Calculated properties

| Crystal | Space group | Functional | Result |
|---|---|---|---|
| Cm2Sb | I4/mmm, No. 139 | r2SCAN+rVV10 | total moment μ_tot 15.71 μB per formula unit; spontaneous magnetization 2.09 T; spin polarization at EF 18 % |
| Ra3Cm2MoO9 | P-3m1 | r²SCAN | total moment μ_tot 0.00 μB per formula unit |